Simulation summary

PbSnRh₁₀ (C2/m) | HISS | conventional cell volume 347.9 Å³ | number of atoms in the cell 24
CoNiAgCu (Pmm2) | PBEsol | volume of the conventional unit cell (4 atoms) 49.16 Å³